DFT results

When CuFeSe<sub>2</sub> (P-42m) is calculated with r²SCAN, the density is 5.58 g/cm³ and the cohesive energy is 3.66 eV/atom. In experiments on CuFeSe2 (eskebornite, Pm-3m), the density is 5.35 g/cm³ (directly measured).
When Ti<sub>3</sub>STe<sub>5</sub> (P3m1) is calculated with rev-vdW-DF2, the density of states within about 0.2 eV of the Fermi level is 0.511 states/eV per atom.
When interstitial H in W2N3 (Cm) is calculated with r²SCAN, the binding energy of one added H atom is -0.33 eV, the volume that one added H atom takes up is 2.2 Å³ and the change of the cell's net moment with one H atom added is 0.00 μB.
When Na<sub>4</sub>MoO<sub>5</sub> (P-1) is calculated with r2SCAN shifted to the HSE06 gap, the refractive index at long wavelengths is 1.88, the electronic permittivity is 3.54, the refractive index at 589 nm is 1.94, the birefringence at long wavelengths is 0.092, the birefringence at 589 nm is 0.107 and the Abbe number is 23.
When Ca<sub>3</sub>LaFe<sub>4</sub>C<sub>4</sub> (I4mm) is calculated with r²SCAN, the lattice constant a is 4.888 Å, the lattice constant c is 16.38 Å, the density is 4.502 g/cm³, the mean distance to the nearest neighbour is 2.236 Å, the shortest distance from La to its first shell of neighbours is 2.856 Å and the longest distance from La to its first shell of neighbours is 3.457 Å.
We ran r2SCAN+rVV10 on Ba<sub>2</sub>Sb<sub>2</sub>As (Immm) and found that its mean interband ε2 from 800 to 2500 nm is 12.
We ran HSE06 on SrZrAs<sub>2</sub> (R3m) and found that its calculated band gap is 0.0 eV.
We ran r2SCAN+rVV10 on C<sub>16</sub>H<sub>14</sub>INO (P2<sub>1</sub>) and found that its energy above hull is 274 meV/atom, its cohesive energy is 5.00 eV/atom, its density is 1.71 g/cm³ and its formation energy with spin-orbit coupling is 0.009 eV/atom.
We ran r2SCAN+rVV10 on GeSbSe (C2/m) and found that its electron mass (at 25° from [101]) is 0.26 m_e, its electron mass (along b) is 0.39 m_e and its electron mass (at 2° from [10−1]) is 1.4 m_e.
We ran r2SCAN+rVV10 on CaSn5Se6 (C2/m) (remark: has imaginary modes; may be too low, without LO-TO splitting) and found that its highest phonon frequency is 201 cm-1.
When NaBaAlS<sub>3</sub> (Pnma) is calculated with r²SCAN, the mean phonon frequency (Na) is 133 cm-1, the mean phonon frequency (Ba) is 85 cm-1, the mean phonon frequency (Al) is 338 cm-1 and the mean phonon frequency (S) is 219 cm-1.
When PbTiO3 (C2/m) is calculated with r2SCAN+rVV10 shifted to the HSE06 gap, the onset of direct absorption at 1 per μm is 3.70 eV, the calculated onset above band gap is 0.18 eV, the onset of direct absorption at 10 per μm is 3.86 eV, the direct absorption at 589 nm is 0.00 per μm and the efficiency of an ideal solar cell 0.5 μm thick by direct absorption is 0.5 %.